Simulation summary

melt-quenched amorphous As$_{40}$Se$_{26}$Te$_{34}$
functional: r²SCAN+rVV10
remark: a learned potential made the glass; this method failed its lab check; its conductivities tend to be low
Allen-Feldman thermal conductivity at 300 K: 0.132 W/m·K
heat diffusivity at 300 K: 0.104 mm²/s

amorphous Si64Sr29Al7 oxide
functional: r²SCAN+rVV10
remark: a learned potential made the glass; this method failed its lab check; its conductivities tend to be low
Allen-Feldman thermal conductivity at 300 K: 0.705 W/m·K
heat diffusivity at 300 K: 0.382 mm²/s